formula & space group & case & functional & median speed of the phonons responsible for heat conduction along the hardest heat-flow direction [km/s] & median heat-carrier lifetime in the least thermally conductive direction [ps] \\
\hline
WTe2 & R3m & at 300 K & r²SCAN+rVV10 & 0.95 & 150 \\